compound; symmetry; system; theory; remark; result
weberite-type La3TaO7; Cmcm; La vacancy, site 4a at 0 0 0, in the growth that favours it most; r2SCAN with HSE06 band edges; By its imaginary polar vibration the perfect crystal would distort at 0 K, and these numbers are for the undistorted form; "formation energy with Fermi level at valence band top (charge +3) 2.27 eV; formation energy with Fermi level at valence band top (charge +2) 2.94 eV; formation energy with Fermi level at valence band top (charge 0) 4.76 eV; formation energy with Fermi level at valence band top (charge -3) 8.08 eV"
beta-Mo₂HfO₈; -; C_O center, Wyckoff site 8f, x = 0.15, y = 0.16, z = 0.94, optimal growth conditions for forming this defect; r2SCAN with HSE06 band edges; further charges may be stable; "formation energy with Fermi level at valence band top (charge +4) -4.24 eV; formation energy with Fermi level at valence band top (charge +3) -1.98 eV; formation energy with Fermi level at valence band top (charge +2) 0.59 eV; formation energy with Fermi level at valence band top (charge +1) 3.50 eV; formation energy with Fermi level at valence band top (charge 0) 6.92 eV"
tetragonal MgBa₂Si₂O₇; No. 113; Al_Mg center, defect formation energy minimized over growth conditions; r2SCAN with HSE06 band edges; -; "formation energy with Fermi level at valence band top (charge +1) -4.22 eV; formation energy with Fermi level at valence band top (charge 0) 1.63 eV; formation energy with Fermi level at valence band top (charge -1) 7.61 eV"
double perovskite TiMgLa₂O₆; -; Ti_Mg center, defect formation energy minimized over growth conditions; r2SCAN with HSE06 band edges; -; "formation energy with Fermi level at valence band top (charge +2) -7.93 eV; formation energy with Fermi level at valence band top (charge +1) -4.01 eV; formation energy with Fermi level at valence band top (charge 0) 0.16 eV; formation energy with Fermi level at valence band top (charge -1) 4.54 eV; formation energy with Fermi level at valence band top (charge -2) 9.49 eV"
Mg3Te2Se; Cc; Se vacancy, in the growth that favours it most; r2SCAN+rVV10 with HSE06 band edges; further charges may be stable; "formation energy with Fermi level at valence band top (charge +2) -1.20 eV; formation energy with Fermi level at valence band top (charge +1) 0.34 eV; formation energy with Fermi level at valence band top (charge 0) 1.70 eV; formation energy with Fermi level at valence band top (charge -1) 4.65 eV; formation energy with Fermi level at valence band top (charge -2) 8.24 eV"
cubic ZnMg₃Se₄; No. 215; Seᵢ center, defect formation energy minimized over growth conditions; r2SCAN+rVV10 with HSE06 band edges; -; "formation energy with Fermi level at valence band top (charge +4) 1.67 eV; formation energy with Fermi level at valence band top (charge +3) 1.13 eV; formation energy with Fermi level at valence band top (charge +2) 0.98 eV; formation energy with Fermi level at valence band top (charge +1) 1.05 eV; formation energy with Fermi level at valence band top (charge 0) 1.51 eV; formation energy with Fermi level at valence band top (charge -1) 4.49 eV"
ullmannite-type IrSbSe; P213; As on Se's site, in the growth that favours it most; r2SCAN with HSE06 band edges; -; "formation energy with Fermi level at valence band top (charge 0) 1.27 eV; formation energy with Fermi level at valence band top (charge -1) 1.28 eV"
2H-WSe₂; -; Pᵢ center, defect formation energy minimized over growth conditions; r2SCAN+rVV10 with HSE06 band edges; -; "formation energy with Fermi level at valence band top (charge +1) 3.02 eV; formation energy with Fermi level at valence band top (charge 0) 3.05 eV; formation energy with Fermi level at valence band top (charge -1) 3.28 eV"
Sr2BiV3O11; P-1; Pb on Bi's site, in the growth that favours it most; r2SCAN with HSE06 band edges; -; formation energy with Fermi level at valence band top (charge -1) 2.53 eV
tetragonal ZnCd₃Te₄; No. 121; Fe_Zn center, defect formation energy minimized over growth conditions; r2SCAN+rVV10 with HSE06 band edges; -; "formation energy with Fermi level at valence band top (charge +1) -0.06 eV; formation energy with Fermi level at valence band top (charge 0) 0.39 eV; formation energy with Fermi level at valence band top (charge -1) 2.04 eV"
rhombohedral HfBi₂CaO₆; No. 146; Va_O center, 9b (0.03 0.75 0.61), allowed μi giving the lowest defect E_form; r2SCAN with HSE06 band edges; further charges may be stable; "formation energy with Fermi level at valence band top (charge +2) -2.93 eV; formation energy with Fermi level at valence band top (charge +1) -0.17 eV; formation energy with Fermi level at valence band top (charge 0) 2.29 eV"
Zn5SeS4; I-4m2; Mn on Zn's site, site 4e at 0 0 0.2, in the growth that favours it most; r2SCAN with HSE06 band edges; further charges may be stable; formation energy with Fermi level at valence band top (charge -1) 3.84 eV
cubic Y2O3; Ia-3; C on O's site, in the growth that favours it most; r2SCAN with HSE06 band edges; further charges may be stable; formation energy with Fermi level at valence band top (charge -2) 11.18 eV
corundum (Al₂O₃); -; Fe_Al center, defect formation energy minimized over growth conditions; r2SCAN with HSE06 band edges; -; "formation energy with Fermi level at valence band top (charge -1) 5.28 eV; formation energy with Fermi level at valence band top (charge -2) 12.76 eV; formation energy with Fermi level at valence band top (charge -3) 21.33 eV"
rhombohedral VCu₃Te₃S; No. 160; Va_V center, defect formation energy minimized over growth conditions; r2SCAN with HSE06 band edges; -; "formation energy with Fermi level at valence band top (charge -2) 3.32 eV; formation energy with Fermi level at valence band top (charge -3) 4.51 eV; formation energy with Fermi level at valence band top (charge -4) 6.04 eV"
BiInSe3; R3m; Se on Bi's site, in the growth that favours it most; r2SCAN+rVV10 with HSE06 band edges; -; "formation energy with Fermi level at valence band top (charge +1) 0.47 eV; formation energy with Fermi level at valence band top (charge 0) 1.09 eV; formation energy with Fermi level at valence band top (charge -1) 1.47 eV; formation energy with Fermi level at valence band top (charge -2) 2.69 eV; formation energy with Fermi level at valence band top (charge -3) 3.34 eV"
2H-GaSb; -; N_Sb center, defect formation energy minimized over growth conditions; r2SCAN+rVV10 with HSE06 band edges; -; formation energy with Fermi level at valence band top (charge 0) 2.45 eV
monoclinic Ta₂O₉Te₂; No. 14; Ta_Te center, 4e site at (0.46, 0.06, 0.83), most favorable growth conditions for the defect; r2SCAN with HSE06 band edges; -; "formation energy with Fermi level at valence band top (charge 0) 2.74 eV; formation energy with Fermi level at valence band top (charge -2) 10.24 eV; formation energy with Fermi level at valence band top (charge -3) 14.17 eV"
GaS; P-6m2; N on S's site, site 2i at 2/3 1/3 0.15, in the growth that favours it most; r2SCAN+rVV10 with HSE06 band edges; -; "formation energy with Fermi level at valence band top (charge 0) 2.09 eV; formation energy with Fermi level at valence band top (charge -1) 2.67 eV"
Ca2PdO4; Pbam; La on Ca's site, in equilibrium with the phases into which the crystal would decompose; r2SCAN with HSE06 band edges; further charges may be stable; formation energy with Fermi level at valence band top (charge 0) 0.98 eV
clinobarylite (Be₂BaSi₂O₇); -; Va_Si center, defect formation energy minimized over growth conditions; r2SCAN with HSE06 band edges; further charges may be stable; formation energy with Fermi level at valence band top (charge -4) 20.57 eV
CsK2Ho(PO4)2; P-3m1; F on O's site, site 2d at 1/3 2/3 0.92, in the growth that favours it most; r2SCAN with HSE06 band edges; -; "formation energy with Fermi level at valence band top (charge +1) -2.68 eV; formation energy with Fermi level at valence band top (charge 0) 2.46 eV; formation energy with Fermi level at valence band top (charge -1) 6.04 eV"
trigonal BaCaC₂O₆; No. 150; Va_O center, 6g site at (0.19, 0.51, 0.64), under growth conditions most favorable to the defect; r2SCAN with HSE06 band edges; further charges may be stable; "formation energy with Fermi level at valence band top (charge +2) -2.02 eV; formation energy with Fermi level at valence band top (charge +1) -0.40 eV; formation energy with Fermi level at valence band top (charge 0) 1.96 eV"
chalcopyrite SnMgSb₂; -; C_Sb center, defect formation energy minimized over growth conditions; r2SCAN+rVV10 with HSE06 band edges; -; "formation energy with Fermi level at valence band top (charge 0) 3.25 eV; formation energy with Fermi level at valence band top (charge -1) 3.27 eV"